* alpha-SnO, Cl at the O position, 1/16 substitution: LDA density of states within about 0.4 eV of the Fermi energy 0.073 states/eV per atom
* Th3Al2 [P4/mbm], Y at the Th position (14-fold site), 1/18 substitution: PBEsol (remark: doubtful: the cells may differ in a second way, such as a distortion that only some of them made, so their differences needn't come from the stated change) density of states within about 0.4 eV of the Fermi energy 1.235 states/eV per atom
* face-centered cubic Ru: PW91 density of states within about 0.4 eV of the Fermi energy 1.071 states/eV per atom
* CaNi2Si [P6_3/mmc], Cu at the Ni position, 1/16 substitution: PW91 density of states within about 0.4 eV of the Fermi energy 0.530 states/eV per atom
* Ni2CuSn [P3m1], (0001) biaxial strain, ε∥ = -4.5%, ε⊥ = 0: LDA density of states within about 0.4 eV of the Fermi energy 0.531 states/eV per atom
* Ge2Si4C [Cm]: GFN1-xTB (tight binding) density of states within about 0.4 eV of the Fermi energy 0.095 states/eV per atom
* Mg3Cd4 [C2/m]: r²SCAN density of states within about 0.4 eV of the Fermi energy 0.339 states/eV per atom
* SrCaPd4P4 [Cmmm]: PBEsol density of states within about 0.4 eV of the Fermi energy 0.379 states/eV per atom, modulus of rigidity (Hill average) 54.86 GPa, Hill Young's modulus EH 143.2 GPa, maximum zone-centre phonon frequency ω_max of the modelled cell 409.1 1/cm, excess enthalpy over a mechanical mixture of I4/mmm SrPd2P2 and I4/mmm CaPd2P2 3.099 meV per atom, polycrystalline Poisson's ratio ν (Hill average) 0.306
* YTi3N4 [Pm-3m]: WC density of states within about 0.4 eV of the Fermi energy 0.404 states/eV per atom
* SrCa [P4/mmm]: LDA density of states within about 0.4 eV of the Fermi energy 1.370 states/eV per atom, modulus of rigidity (Hill average) 7.36 GPa, Hill Young's modulus EH 19.19 GPa, maximum zone-centre phonon frequency ω_max of the modelled cell 151.1 1/cm, polycrystalline Poisson's ratio ν (Hill average) 0.305, longitudinal wave velocity of the polycrystalline aggregate 3.260 km s⁻¹
* γ-TiAl [P4/mmm], 1 + 1 superlattice: AM05 density of states within about 0.4 eV of the Fermi energy 0.878 states/eV per atom, unscreened plasma energy averaged over polarisation directions 4.942 eV, ħω_p,ab 5.101 eV, bare c-axis plasma frequency ωp,c 4.607 eV, direction-averaged ρλ 8.602 10⁻¹⁶ Ω m², ρ0λ within the basal plane 8.043 10⁻¹⁶ Ω m²
* MnSTe [P2/m]: LDA (VWN) density of states within about 0.4 eV of the Fermi energy 0.577 states/eV per atom, degree of spin polarisation around EF -24.53 %, maximum local spin moment 2.678 Bohr magnetons